DFT results

According to r²SCAN, cubic La<sub>4</sub>Pd<sub>12</sub>Cu (No. 229) has an elastic constant (C11) of 169 GPa, an elastic constant (C12) of 96.1 GPa and an elastic constant (C44) of 30.9 GPa.
According to r²SCAN, tetragonal PtSi (No. 140) has a superconducting temperature at other mu star (0.10) of 0.00 K and a superconducting temperature at other mu star (0.16) of 0.00 K.
At the r²SCAN level, the (111) Heusler GdAg<sub>2</sub>In surface (outermost layer Gd, subsurface Ag) shows a work function of 2.60 eV.
According to r²SCAN+rVV10, triclinic MgGaAlTe<sub>3</sub>Se (No. 1) (evaluated at temperature T = 600 K) has a frequency below which heat is carried in 100 nm grains (50%) of 39 cm-1 and a frequency below which heat is carried in 100 nm grains (90%) of 81 cm-1.
At the r²SCAN+U level, Ba2CoF6 (I4/mmm) shows a largest spin moment within a sphere of 2.59 μB.
According to r²SCAN+rVV10, a-As<sub>39</sub>Se<sub>21</sub>S<sub>40</sub> (at.%) (remark: a learned potential made the glass) has a density of 3.551 g/cm³, a Young's modulus of 15.051 GPa, a mean coordination of 2.390, a mean bond length of 2.328 Å and a formation energy of -0.060 eV/atom.
At the PBEsol + spin-orbit coupling level, Ta<sub>2</sub>GaC MAX phase (No. 194) shows a plasma energy of 4.8 eV, a root mean square Fermi speed of 0.54 ×10⁶ m/s, a states of both spins at Fermi level of 0.42 per eV per atom, an electron phonon coupling lambda of 0.41, a transport electron phonon coupling of 0.43 and a phonon energy below which half of the transport coupling lies of 18 meV.
According to r²SCAN+rVV10 shifted to the HSE06 gap, monoclinic CsRbTiS<sub>3</sub> (No. 12) has a refractive index at 589 nm (along b) of 2.00, a refractive index at 589 nm (at 7° from a) of 2.20 and a refractive index at 589 nm (nearly perpendicular to the ab plane) of 2.23.
According to r²SCAN, cubic CuAlCr<sub>4</sub>S<sub>8</sub> (No. 216) has a mean field temperature of 118 K, a Curie Weiss temperature of 85 K, a magnon bandwidth of 30 meV and a fastest magnon speed of 2.0 km/s.
At the r²SCAN level, tetragonal Li<sub>2</sub>HfZn<sub>2</sub>In (No. 139) shows a volume of 16.7 Å³ per atom.
According to r²SCAN+rVV10 with HSE06 band edges, CaWO<sub>4</sub> (001) on top of K<sub>2</sub>S<sub>3</sub> (010) has a valence offset (film less substrate) of -2.88 eV and a conduction offset (film less substrate) of 0.332 eV.
At the r²SCAN level, monoclinic Y<sub>2</sub>AlSiC (No. 11) shows an interband ε2 (0.5 eV) of 18, an interband ε2 (0.75 eV) of 16, an interband ε2 (1 eV) of 12, an interband ε2 (1.25 eV) of 11, an interband ε2 (1.5 eV) of 13 and an interband ε2 (2 eV) of 15.